| Formula | Space group | Case | Method | Result | experiment |
|---|---|---|---|---|---|
| monoclinic Y3In2Al2 | C2/m, monoclinic | - | r2SCAN | imaginary dielectric function ε2 (interband only) at 3 eV 12; imaginary dielectric function ε2 (interband only) at 5 eV 7.9 | - |
| hexagonal Ba2RhCu | P63/mmc, hexagonal | - | r²SCAN+rVV10 | ε1 at 633 nm 2.3; imaginary permittivity ε″ at 633 nm 11 | - |
| Rb3PtH5 | P4/mbm | holes | r²SCAN + spin-orbit coupling | Seebeck coefficient (1e+18 cm⁻³ doping, 600 K) 603 uV/K; Seebeck coefficient (1e+19 cm⁻³ doping, 600 K) 405 uV/K; Seebeck coefficient (1e+20 cm⁻³ doping, 600 K) 214 uV/K; Seebeck coefficient (1e+21 cm⁻³ doping, 600 K) 62 uV/K | - |
| orthorhombic YV2Co10 | Immm, orthorhombic | - | r2SCAN | DOS at EF 0.81 per eV per atom | - |
| tetragonal manganese tetrafluoride | P42/mnm, tetragonal | - | r²SCAN+U+rVV10 | electron band mass 1.30 m₀ | - |
| monoclinic Mo2Ir3Co3 | Pm, monoclinic | - | BEEF-vdW | near-Fermi-level density of states (DOS, window half-width ≈ 0.2 eV) 0.776 states/eV per atom; spin polarization near the Fermi level 12.34 %; largest on-site spin moment 0.962 μB | - |
| monoclinic Rb3TlPa2Se6 | C2/m, monoclinic | - | r²SCAN+rVV10 | electron band mass 16.00 m₀ | - |
| trigonal Na2ThAs2 | P-3m1, trigonal | - | r²SCAN+rVV10 | band-gap shift per unit pressure 5.1 meV/GPa; calculated volume deformation potential of the band gap aV -0.24 eV; calculated direct band gap deformation potential ∂Eg,dir/∂ln V -0.11 eV; bulk modulus 47.8 GPa | - |
| monoclinic hafnium trisulfide | P21/m, monoclinic | - | r2SCAN | Frohlich parameter (hole) 0.74; Fröhlich α for electrons 0.75 | - |
| rhombohedral CaLaAsS | R3m, rhombohedral | - | r²SCAN+rVV10 | G 39.3 GPa; modulus of elasticity 97.3 GPa; Poisson's ratio ν 0.24; crystallographic density Dx 4.47 g/cm^3; bulk modulus 61.6 GPa; universal elastic anisotropy (AU) 0.29 | - |
| C12H16Cl4N2O6Pt | P-1 | - | r²SCAN+rVV10 shifted to the HSE06 gap | zero-frequency electronic refractive index 1.80; electronic part of the relative permittivity (εel) 3.25; index of refraction n for 589 nm light 1.87; long-wavelength birefringence 0.284; optical anisotropy Δn (589 nm) 0.317; direct-transition absorption onset at α = 1 × 10⁴ cm⁻¹ 2.75 eV | - |
| monoclinic Ra4Sr2Se5S | C2/m, monoclinic | - | r2SCAN | bulk elastic modulus 39 GPa | - |
| triclinic Cd2Te3O8 (101) surface | P1, triclinic | - | r2SCAN | specific surface energy 0.29 J m-2 | - |
| orthorhombic YAgF4 (013) surface | Pnma, orthorhombic | - | r2SCAN | specific surface energy 0.63 J m-2 | - |
| cubic strontium hexaboride | Pm-3m, cubic | - | r2SCAN | unit-cell edge length a 4.191 Å; crystallographic density Dx 3.441 g/cm^3; mean NN distance 1.901 Å; min. internuclear distance 1.703 Å | a = 4.2 Å (CaB6 type (D21)), density 3.39 g/cm³ |
| trigonal BaAg2S2 | P-3m1, trigonal | - | r2SCAN | Fröhlich α (electrons) 0.927; polaron binding energy E_pol (electron) 26 meV; electron-polaron mass m_pol 0.25 m₀; Fröhlich α (holes) 1.70; stabilisation energy of the hole polaron 48 meV; m* (hole polaron) 1.1 m₀ | - |